Simulation summary

crystal  space group  functional  remark  result
Mg₂Ge₂PAs₃  C2, No. 5  HSE06  -  unit cell volume 382.4 Å³; number of formula units Z 2
Gd₂ZnTe₄  Fd3̄m, No. 227  r2SCAN  -  unit cell volume 1911 Å³; number of atoms in the cell 56
θ-Al₂Cu  -  AM05  -  unit-cell volume 173.1 Å³; number of formula units Z 4
Cs2Ag2ZnHgSe4  C222  r²SCAN+D3(BJ)-ATM  -  volume of the conventional unit cell 554.5 Å³; number of atoms in the cell 20
iron  Fm3̄m, No. 225  RPBE  doubtful  unit cell volume (4 atoms) 41.91 Å³; volume per atom 10.48 Å³
Bi₂Sb₂Se₃Te₃  R3m, No. 160  SevenNet-l3i5+D3(BJ) (machine-learned potential)  -  volume of the conventional unit cell (hexagonal axes) 889.5 Å³; number of atoms in the cell 30
LaInS₂  R3̄m, No. 166  HSE06  -  volume of the unit cell (hexagonal axes) 348.8 Å³; number of atoms in the cell 12
cesium bromate  R3m, No. 160  r2SCAN  -  unit cell volume (hexagonal axes) 302.4 Å³; number of formula units Z 3
NaMnSe₂  I4̄m2, No. 119  HSE06  -  volume of the conventional unit cell (8 atoms) 194.6 Å³; volume per atom 24.32 Å³
V₄C₃  Cmmm, No. 65  r2SCAN  -  volume of the conventional unit cell (Z = 2) 138.0 Å³
ordered AlSb₀.₇₅P₀.₂₅  P4̄3m, No. 215  PET-OMAD-S (machine-learned potential)  -  volume of the unit cell (8 atoms) 213.5 Å³
vacancy-ordered double perovskite Cs2PtBr6  Fm-3m  PBEsol  -  cell volume (Z = 4) 1197 Å³
VCoSi  F4̄3m, No. 216  SevenNet-l3i5 (machine-learned potential)  -  cell volume 161.7 Å³; number of formula units Z 4; volume per atom 13.47 Å³
La₂GeTe₇  Cmm2, No. 35  vdW-DF-cx  -  conventional cell volume (Z = 2) 614.6 Å³
SrPbNdCoTi₂O₉  Ima2, No. 46  r²SCAN+rVV10  -  unit-cell volume (Z = 4) 691.8 Å³; volume per atom 11.53 Å³
Li₄CoSbO₆  C2, No. 5  r²SCAN+U+rVV10  -  volume of the unit cell (24 atoms) 209.3 Å³
GaAlO₃  R32, No. 155  PBE  -  cell volume V (hexagonal axes) 282.1 Å³; number of formula units Z 6
Sr₄BiNbO₈  C2/m, No. 12  PBE  -  unit cell volume 468.5 Å³; number of atoms in the cell 28
HfZr₂TiN₄  Cmmm, No. 65  PBEsol  -  conventional cell volume 178.4 Å³; number of atoms in the cell 16
Cu3PS4  I-42m  r2SCAN  -  volume of the unit cell 274.6 Å³; number of formula units Z 2
Sn₃GeSi₂N₈  Pm, No. 6  PET-MAD-S 1.6 (machine-learned potential)  -  cell volume (14 atoms) 191.7 Å³
Ca₃Sn  Pm3̄m, No. 221  r2SCAN  -  unit cell volume 124.8 Å³; number of formula units Z 1
HfAg  P4/nmm, No. 129  r2SCAN  -  volume of the unit cell (Z = 2) 77.25 Å³
Mg₄Pt₂PdAg  R3̄m, No. 166  HISS  -  volume of the conventional unit cell (hexagonal axes) 388.8 Å³; number of atoms in the cell 24; volume per atom 16.20 Å³